r2SCAN+rVV10 run on monoclinic KSeCN (P2₁/c, monoclinic) finished: elastic constant (C46) = -4.1 GPa
r2SCAN run on orthorhombic Fe₂Rh₃Ir₃ (Pmmm, orthorhombic) finished: largest spin moment within a sphere = 3.28 μB
PBEsol run on rhombohedral Cd₅STe₄ (R3m, rhombohedral), uniaxial ε_[11̄00] = +1.6%, ε⊥ = 0 finished: energy relative to the unstrained cell = 1.672 meV/atom, uniaxial stress, positive in tension = 1.032 GPa
r2SCAN run on orthorhombic SrCu₂Zn₃ (Cmcm, orthorhombic) finished: field gradient Vzz (Sr) = -4.23 ×10²¹ V/m², field gradient's asymmetry (Sr) = 0.33, quadrupole coupling size (Sr) = 31.2 MHz, highest NQR line (Sr) = 5.15 MHz, field gradient Vzz (Cu) = -2.76 ×10²¹ V/m², field gradient's asymmetry (Cu) = 0.49
r2SCAN run on orthorhombic MnPd₅Zn₆ (Immm, orthorhombic) finished: plasma frequency = 5.71 eV, rms Fermi velocity = 8.23 ×10⁵ m/s, resistivity times mean free path = 13.7 ×10⁻¹⁶ Ω m², lowest plasma frequency = 4.53 eV, highest plasma frequency = 6.96 eV, resistivity times mean free path along best axis = 10.1 ×10⁻¹⁶ Ω m²
r2SCAN+SOC run on orthorhombic Zr₄Co₃Ru (Pmmm, orthorhombic) finished: spin magnetisation = 0.28 T
r2SCAN+U run on triclinic CuPd₃O₆ (P1, triclinic) finished: Curie Weiss temperature = 8.4 K
r2SCAN+rVV10 run on U3NbSb5 (P63/mcm) finished: mean Bader basin volume (U) = 22.4 Å³, mean Bader basin volume (Nb) = 16.9 Å³, mean Bader basin volume (Sb) = 28.5 Å³
r2SCAN run on tetragonal Y₄AlS₃ (I4/mmm, tetragonal) finished: elastic constant C33 = 190.8 GPa, elastic constant C44 = 36.41 GPa, Poisson's ratio (Hill average) = 0.233, longitudinal speed of sound in a polycrystal = 5.814 km/s, transverse speed of sound in a polycrystal = 3.429 km/s, elastic Debye temperature = 399.3 K
HSE06+SOC run on rock-salt SnS (Fm3̄m, cubic), electrons in the conduction band finished: Seebeck coefficient at 300 K (doping 1e+18 per cm³) = -155 μV/K, Seebeck coefficient at 300 K (doping 1e+19 per cm³) = -230 μV/K, Seebeck coefficient at 300 K (doping 1e+20 per cm³) = -73 μV/K, Seebeck coefficient at 300 K (doping 1e+21 per cm³) = -24 μV/K
r2SCAN+rVV10 run on rhombohedral RbLaS₂ (0001)/hexagonal MoSe₂ (0001) interface finished: work of separation = 0.203 J/m², shortest distance across = 3.48 Å, interface dipole = -1.74 eV
HSE06 run on hexagonal Ba₅Zn₆ (P6̄m2, hexagonal) (remark: without LO-TO splitting) finished: top optical phonon = 166 cm-1
r2SCAN run on rhombohedral Mg₂Co₃Si (R3̄m, rhombohedral) finished: resistivity times mean free path along worst axis = 17.0 ×10⁻¹⁶ Ω m²
r2SCAN run on tetragonal Ca₂GeB₂O₇ (P4̄2₁m, tetragonal), (2 0 1) surface plane, terminated by O over O, O and B, from the bulk band edges finished: surface ionization energy = 6.3 eV
RS-DDH run on NaInF2Cl2 (P4/mmm) finished: computed band gap = 6.3 eV
r2SCAN run on orthorhombic LaAgO₃ (Pbcm, orthorhombic) finished: mean electron mass = 3.20 m_e